Calculated properties

Formula; Space group; Method; Longest Sc–X distance (X = first-shell neighbor) [Å]
ScTaO4; Cmmm, orthorhombic; PBEsol; 2.144